TaMo3 (Fm-3m) by r2SCAN → electron-phonon coupling constant λ 0.305, electrons' mean free path at 300 K 14.60 nm